First-principles data

[non-SCC DFTB (tight binding)] silicon dioxide (space group I4̄) (remark: doubtful): volume of the unit cell = 357.2 Å³, number of formula units Z = 8
[BLYP] NaCl-type tin arsenide: volume of the unit cell (8 atoms) = 217.0 Å³
[r²SCAN] VRu (space group Pmma): volume of the unit cell = 161.2 Å³, number of atoms in the cell = 12
[HSE06] Ta₃Pt₅ (space group Cmmm): volume of the unit cell = 253.7 Å³, number of formula units Z = 2, volume per atom = 15.86 Å³
[HSE06] PbLa₂TiO₆ (space group R3̄): volume of the unit cell (hexagonal axes) = 448.8 Å³, number of formula units Z = 3
[GGA-PBEsol] WV₃P₄ (space group Pm): volume of the unit cell = 106.3 Å³, number of atoms in the cell = 8, volume per atom = 13.28 Å³
[r2SCAN+rVV10] DyHoGeCl₂ (space group P3m1): volume of the unit cell (5 atoms) = 128.8 Å³
[r²SCAN] SnGe4CSi14 (space group P1): volume of the unit cell = 398.6 Å³, number of atoms in the cell = 20
[r²SCAN] VGeSi (space group P3₂12): volume of the unit cell = 121.0 Å³, number of formula units Z = 3
[r²SCAN] Mg₇Sn (space group P6̄m2): volume of the unit cell (8 atoms) = 179.3 Å³
[MEAM (force field)] MnCo (space group Amm2): volume of the unit cell (Z = 2) = 45.95 Å³
[GGA-PBEsol] BiSb3TeS5 (space group Pm): volume of the unit cell (Z = 2) = 515.0 Å³
[r2SCAN-L] AgAuSn (space group F4̄3m): volume of the unit cell = 275.0 Å³, number of formula units Z = 4
[rigid-ion Morse (force field)] MgZnSn₂O₆ (space group R3): volume of the unit cell (hexagonal axes) = 340.1 Å³, number of atoms in the cell = 30
[HSE06] Ag₃SO₄F (space group P4̄3m): volume of the unit cell = 128.5 Å³, number of atoms in the cell = 9
[MACE-MPA-0 (machine-learned potential)] In₃GaN₄ (space group Pm): volume of the unit cell = 119.4 Å³, number of atoms in the cell = 8